First-principles data

When Mg3Cu4Ge4 (Immm) is calculated with r²SCAN, the states at the Fermi level per eV per atom of its element (Cu 3d) is 0.13, the states at the Fermi level per eV per atom of its element (Ge 4s) is 0.036 and the states at the Fermi level per eV per atom of its element (Ge 4p) is 0.50.

When UCoGa (P-62m) is calculated with r²SCAN, the nearest neighbours (Co–Ga) is 2.51 Å and the nearest neighbours (U–Co) is 2.79 Å.

When holes in Sr3Ca3As4P2 (P-62m) is calculated with HSE06 + SOC, the highest power factor over relaxation time (300 K) is 4.0 ×10¹⁰ W/(m K² s), the highest power factor over relaxation time (600 K) is 13 ×10¹⁰ W/(m K² s) and the highest power factor over relaxation time (900 K) is 23 ×10¹⁰ W/(m K² s).

When Mn3Fe (Pmmm) is calculated with r²SCAN, the elastic constant (C44) is 105 GPa, the elastic constant (C55) is 65.6 GPa and the elastic constant (C66) is 111 GPa.